Computed values

| Compound | Space group | Functional | Remark | Magnetic moment [μB per atom] |
|---|---|---|---|---|
| Pd3Pt3In2Ge | P-62m | r2SCAN | - | 0.0 |
| monoclinic Mo2Ag2O7 | P2_1/c | r2SCAN+rVV10 | - | 0.0 |
| Rb2PdF4 | C2/m | r2SCAN+rVV10 | - | 0.0 |
| orthorhombic Mn3LiO4 | Immm | r2SCAN+U | the magnetic order is undecided | 0.0 |
| orthorhombic SnCdO3 | Pnma | r2SCAN | - | 0.0 |
| tetragonal Nb2TaBa2CsO8S2 | P4/mmm | PBE | - | 0.0 |
| trigonal Al2In2Li5 | P-3m1 | r2SCAN | - | 0.0 |
| tetragonal VThGe | P4/nmm | r2SCAN | - | 0.0 |